Calculated properties

Within r²SCAN+rVV10, Y2Sb in I4/mmm, No. 139 is found to have a modulus of rigidity (G) of 38.7 GPa, an E-modulus of 96.3 GPa, a Poisson ratio of 0.24, a density of 5.95 g/cm3, a hydrostatic bulk modulus of 61.7 GPa and a universal anisotropic index of 0.32.

Within r2SCAN, Sc4Cu2O in I4/mmm, No. 139 is found to have a modulus of rigidity (G) of 26 GPa and an E-modulus of 72 GPa.

Within r²SCAN+rVV10, Ba4Rh2AgZn in P-6m2, No. 187 is found to have a modulus of rigidity (G) of 4.7 GPa, an E-modulus of 13.2 GPa, a Poisson ratio of 0.40, a density of 5.17 g/cm3, a hydrostatic bulk modulus of 18.2 GPa and a universal anisotropic index of 8.3.

LaRh6Sb4 in P-6m2, No. 187 was studied in r2SCAN, where its modulus of rigidity (G) equals 50.4 GPa, its E-modulus equals 137 GPa, its Poisson ratio equals 0.36, its density equals 10.2 g/cm3, its hydrostatic bulk modulus equals 163 GPa and its universal anisotropic index equals 0.01.

Ag2Au3Zn4 in C2/m, No. 12 was studied in r2SCAN, where its modulus of rigidity (G) equals 23.5 GPa, its E-modulus equals 66.3 GPa, its Poisson ratio equals 0.41, its density equals 12.5 g/cm3, its hydrostatic bulk modulus equals 121 GPa and its universal anisotropic index equals 11.

SbP in C2/m was studied in r²SCAN+rVV10, where its modulus of rigidity (G) equals 20.1 GPa, its E-modulus equals 50.7 GPa, its Poisson ratio equals 0.26, its density equals 4.70 g/cm3, its hydrostatic bulk modulus equals 32.3 GPa and its universal anisotropic index equals 5.0.

Within r2SCAN, BaCu2SnGe in P4/nmm, No. 129 is found to have a modulus of rigidity (G) of 37.9 GPa, an E-modulus of 95.7 GPa, a Poisson ratio of 0.26, a density of 7.02 g/cm3, a hydrostatic bulk modulus of 67.2 GPa and a universal anisotropic index of 0.20.

LaYCo2Ge4 in Amm2, No. 38 was studied in r2SCAN, where its modulus of rigidity (G) equals 49.9 GPa, its E-modulus equals 129 GPa, its Poisson ratio equals 0.29, its density equals 7.16 g/cm3, its hydrostatic bulk modulus equals 102 GPa and its universal anisotropic index equals 0.14.